According to GGA-PBEsol, trigonal GaAl2N3 (P3m1, trigonal) has a unit cell volume of 129.3 Å³, a number of formula units Z of 2 and a volume per atom of 10.77 Å³.
At the GGA-PBE level, rock-salt niobium carbide (Fm-3m, cubic) shows a conventional cell volume (8 atoms) of 90.38 Å³.
According to r2SCAN+rVV10, tetragonal Ga3PtTh (I4mm, tetragonal) has a cell volume V of 191.6 Å³ and a number of atoms in the cell of 10.
According to GGA-PBE, Al3NAs2 (P3m1) has a cell volume V of 113.0 Å³ and a number of atoms in the cell of 6.
According to r2SCAN+U, triclinic Ti5Cr4Si3O20 (P1, triclinic) has a unit cell volume (Z = 1) of 342.1 Å³.
According to r²SCAN, L12-ordered Au3Cu has a unit cell volume (Z = 1) of 64.48 Å³ and a volume per atom of 16.12 Å³.
According to r2SCAN+rVV10, tetragonal AlGa3Sb2As2 (P-4m2, tetragonal) has a unit-cell volume of 203.4 Å³ and a number of formula units Z of 1.
At the r²SCAN level, rhombohedral GaScO3 (R3c, rhombohedral) shows a unit cell volume (hexagonal axes) of 317.9 Å³ and a number of formula units Z of 6.
At the r2SCAN+rVV10 level, tetragonal CuTi2H2 (I4/mmm, tetragonal) shows a unit cell volume of 99.00 Å³ and a number of formula units Z of 2.
According to GGA-PBEsol, monoclinic Al2Ga4N4SbP (Cm, monoclinic) has a volume of the unit cell (24 atoms) of 347.5 Å³ and a volume per atom of 14.48 Å³.
According to GGA-PBEsol, orthorhombic Pb3SnO8 (Immm, orthorhombic) has a unit cell volume of 328.4 Å³ and a number of atoms in the cell of 24.
At the r2SCAN+D4 level, monoclinic NBrO3 (C2, monoclinic) shows a cell volume V of 165.6 Å³ and a number of atoms in the cell of 10.
According to r²SCAN, monoclinic rubidium tellurate (C2/m, monoclinic) has a unit cell volume of 585.2 Å³ and a number of atoms in the cell of 28.
At the SevenNet-l3i5 (machine-learned potential) level, Rh7Ni5 (Pmm2) shows a conventional cell volume (12 atoms) of 157.2 Å³.
At the r²SCAN level, rhombohedral Ga3Co8Mn4Si (R-3m, rhombohedral) shows a unit cell volume (hexagonal axes) of 541.0 Å³ and a number of atoms in the cell of 48.
At the HSE level, triclinic Cd4As3P5 (P1, triclinic) shows a cell volume of 299.6 Å³, a number of formula units Z of 1 and a volume per atom of 24.97 Å³.
At the r2SCAN+rVV10 level, monoclinic Y2ErK3Se6 (C2/m, monoclinic) shows a cell volume (24 atoms) of 679.7 Å³.
At the GFN1-xTB (tight binding) level, orthorhombic ordered In0.2Al0.8P0.8As0.2 (Imm2, orthorhombic) shows a unit-cell volume of 450.2 Å³ and a number of atoms in the cell of 20.
According to GGA-PBEsol, rhombohedral Ru3TaO8 (R-3, rhombohedral) has a unit cell volume (hexagonal axes, 36 atoms) of 348.4 Å³.
At the r2SCAN+rVV10 level, cubic ZnLa4Te3 (Pm-3m, cubic) shows a cell volume (8 atoms) of 264.8 Å³.
According to r²SCAN, tetragonal CuPbSeF (P4/nmm, tetragonal) has a volume of the unit cell (Z = 2) of 147.3 Å³.
According to PBE+D3, EuPd2Si2 (I4/mmm) has a unit-cell volume of 172.7 Å³, a number of atoms in the cell of 10 and a volume per atom of 17.27 Å³.
At the r²SCAN level, trigonal SnLi2N2 (P-3m1, trigonal) shows a volume of the unit cell of 49.94 Å³ and a number of atoms in the cell of 5.
According to MACE-MPA-0 (machine-learned potential), orthorhombic Ni4Pt3Fe4Mn (Pmmm, orthorhombic) has a volume of the conventional unit cell of 154.5 Å³, a number of formula units Z of 1 and a volume per atom of 12.87 Å³.
According to GGA-PBEsol, trigonal ordered Mg0.5Zn0.5S0.5Se0.5 (P3m1, trigonal) has a volume of the unit cell of 90.17 Å³, a number of atoms in the cell of 4 and a volume per atom of 22.54 Å³.
According to GGA-PBEsol, Li2PBiO6 (R3) has a unit cell volume (hexagonal axes, 30 atoms) of 308.2 Å³.
At the PET-OMat-S (machine-learned potential) level, rhombohedral Al2ZrHfN4 (R3m, rhombohedral) shows a conventional cell volume (hexagonal axes) of 247.7 Å³ and a number of formula units Z of 3.
At the r²SCAN level, trigonal MnCa2O3 (P-3m1, trigonal) shows a cell volume V (Z = 1) of 76.26 Å³.
According to GGA-PBEsol, tetragonal AlZr4Mg3 (P4/mmm, tetragonal) has a unit cell volume of 164.7 Å³ and a number of atoms in the cell of 8.
At the r²SCAN level, rhombohedral Zr6CBi (R-3, rhombohedral) shows a volume of the unit cell (hexagonal axes, 24 atoms) of 514.1 Å³ and a volume per atom of 21.42 Å³.
At the r2SCAN+D3(BJ)-ATM level, WSSe (Pm) shows a cell volume V of 234.1 Å³ and a number of formula units Z of 4.
According to r²SCAN, cubic potassium (Fm-3m, cubic) has a volume of the conventional unit cell (4 atoms) of 307.2 Å³ and a volume per atom of 76.80 Å³.